DFT results

Compound & Space group & Method & P type limit above valence band [eV] & N type limit below conduction band [eV] \\
\hline
orthorhombic Al$_{4}$CO$_{4}$ & Cmc2$_{1}$ & r2SCAN with HSE06 band edges & 1.37 & -0.46 \\